Calculations on B on Si's site next to F on O's site in Si2N2O (Cmc21) with HSE06 yield a spin magnetic moment in the 0 charge state of 0 μB.

Calculations on Au on Si's site next to interstitial C in diamond cubic Si (Fd-3m) with HSE06 (remark: Au_Si–C_i can rearrange into a lower defect; another spin is within 0.1 eV) yield a spin magnetic moment in the 0 charge state of 1 μB.

Calculations on In on Ga's site next to Mg on Ga's site in wurtzite GaN (P63mc) with HSE06 (remark: a level of In_Ga–Mg_Ga(0) may be missing) yield a spin magnetic moment in the 0 charge state of 1 μB.

With HSE06, we obtain for a lithium–vacancy defect pair (Liᵢ–V_Si) in α-quartz silica (P3₂21, No. 154) (remark: the atom fills the vacancy; v_Si–Li_i(-3) may not be converged) a spin magnetic moment in the -3 charge state of 0 μB.

Calculations on a sulfur–aluminum defect pair (S_O–Al_Hf) in monoclinic hafnia with HSE06 (remark: a level of Al_Hf–S_O may be missing) yield a spin magnetic moment in the +3 charge state of 0 μB and a spin magnetic moment in the -1 charge state of 0 μB.

Calculations on a nitrogen–germanium defect pair (N_O–Ge_Zr) in monoclinic zirconium dioxide (P2₁/c, No. 14) with HSE06 (remark: the host may rearrange around Ge_Zr–N_O(+7); Ge_Zr–N_O(+7) may not be converged) yield a spin magnetic moment in the +7 charge state of 0 μB.

Calculations on a vacancy–sodium defect pair (V_Sn–Na_Sn) in α-tin monoxide with HSE06 yield a spin magnetic moment in the -3 charge state of 0 μB.

With HSE06, we obtain for a vacancy–germanium defect pair (V_La–Ge_La) in A-type lanthana (remark: the host may rearrange around Ge_La–v_La(-4); Ge_La–v_La(-4) may not be converged; Ge_La–v_La can rearrange into a lower defect) a spin magnetic moment in the -4 charge state of 0 μB.